{"compound": "La-Co-Pd-Sn compound La₄CoPdSn₈", "space_group": "Cm", "method": "PBEsol", "volume [Å³ per atom]": 25.7}
{"compound": "RhIn4", "space_group": "P4/mmm", "method": "r²SCAN", "wavelength (dip in reflectance) [nm]": 530, "reflectance (dip in reflectance) [%]": 55}
{"compound": "strontium actinium iron oxide (Sr₃AcFe₂O₈)", "space_group": "Amm2", "method": "r2SCAN+U", "mean on site force constant (Sr) [N/m]": 114, "mean on site force constant (Fe) [N/m]": 300, "mean on site force constant (Ac) [N/m]": 182, "mean on site force constant (O) [N/m]": 130}
{"compound": "C14 TmOs₂", "method": "r²SCAN", "remark": "metallic, and in good metals electrons carry most of the heat", "electronic thermal conductivity by Wiedemann Franz at 300 K [W/(m K)]": 9.1, "bulk over shear modulus": 4.53, "longitudinal sound speed [km/s]": 4.18, "transverse sound speed [km/s]": 1.72, "mean sound speed [km/s]": 1.95, "Debye temperature [K]": 224, "minimum lattice thermal conductivity [W/(m K)]": 0.63}
{"compound": "Ra₂CaCu₂HgO₆", "space_group": "P4/mmm", "method": "r2SCAN shifted to the HSE06 gap", "theoretical onset above band gap [eV]": 0.92, "onset of direct absorption at 10 per μm [eV]": 2.60, "direct absorption at 589 nm [per μm]": 0.00, "efficiency of an ideal solar cell 0.5 μm thick by direct absorption [%]": 6.7}
{"compound": "silver scandium telluride (AgScTe₂)", "space_group": "P2/m", "method": "HSE06", "theoretical band gap [eV]": 1.02}
{"compound": "Sr4HfO6", "space_group": "R-3c", "method": "r2SCAN with spin–orbit coupling", "valence spin splitting [meV]": 0.00, "valence spin splitting coefficient α [eV Å]": 0.00, "conduction spin splitting [meV]": 0.00, "conduction spin splitting coefficient α [eV Å]": 0.00}
{"compound": "ScPd2Ga on Ga2AsP(001)", "method": "r2SCAN with HSE06 band edges", "remark": "this method failed its lab check", "electron barrier [eV]": 0.54, "hole barrier [eV]": 1.27}